DFT results

Calculations on tetragonal Sr2RuBiO6 (space group P4/mmm) with DFT-r2SCAN (remark: another spin order may be lower) yield a total magnetic moment per formula unit of 2.03 μB.

Calculations on monoclinic Zn3Mo2O9 (space group P21/m) with DFT-PBEsol yield a total magnetic moment per formula unit of 0.00 μB.

With DFT-HSE06, we obtain for RuCo2Ag (space group P3m1) (remark: doubtful; another spin order may be lower) a total magnetic moment per formula unit of 3.42 μB.

Calculations on cubic Laves phase ZrW2 with DFT-r2SCAN yield a total magnetic moment per formula unit of 0.00 μB.

With DFT-PBEsol, we obtain for orthorhombic Fe5Co2Pd2Ni (space group Amm2) (remark: another spin order may be lower) a total magnetic moment per formula unit of 18.53 μB.

Calculations on tetragonal V4WIn3 (space group P4/mmm) with DFT-r2SCAN (remark: doubtful; another spin order may be lower) yield a total magnetic moment per formula unit of 3.86 μB.

Calculations on cubic Pa3As (space group Pm-3m) with DFT-PBE yield a total magnetic moment per formula unit of 0.00 μB.

Calculations on cubic BHS (space group P213) with DFT-PBE yield a total magnetic moment per formula unit of 0.00 μB.

Calculations on rhombohedral Fe3Ni (space group R-3m) with r2SCAN+rVV10 yield a total magnetic moment per formula unit of 9.05 μB.

With PW91, we obtain for B2 FeCo (space group Pm-3m) a total magnetic moment per formula unit of 4.51 μB.

With DFT-r2SCAN, we obtain for monoclinic Gd4Al4O11 (space group Pm) a total magnetic moment per formula unit of 0.00 μB.

Calculations on Co3Cu (space group Cmmm) with WC (remark: another spin order may be lower) yield a total magnetic moment per formula unit of 4.92 μB.